First-principles data

AM05 run on ZrSnCl6 (space group No. 148) finished: lowest optical phonon at the zone centre (negative if imaginary) = 43.21 cm⁻¹